Calculated properties

RhBO3 (R-3c) by r2SCAN+rVV10 -> volume of the unit cell (hexagonal axes, 30 atoms) 268.2 Å³, volume per atom 8.940 Å³